formula & symmetry & functional & result \\
\hline
AuCuRb$_{2}$Se$_{2}$ & C2/m & r2SCAN meta-GGA & volume of the conventional unit cell (12 atoms) 412.1 Å³ \\
Hf$_{2}$InMo & P4/mmm & DFT (PBEsol) & unit cell volume 77.58 Å³; number of atoms in the cell 4 \\